{"formula": "PuScBa2S6", "sg": "P2_1/c", "xc": "r²SCAN+rVV10", "formation energy relative to the convex hull [meV/atom]": 68, "cohesive energy per atom [eV atom⁻¹]": 5.16, "ρ [g cm⁻³]": 4.92, "formation energy E_f calculated with spin–orbit coupling (SOC) [eV atom⁻¹]": -2.102}
{"formula": "YLa2B3N6", "sg": "P-1", "xc": "r²SCAN+rVV10", "ΔE_f [eV atom⁻¹]": -1.64}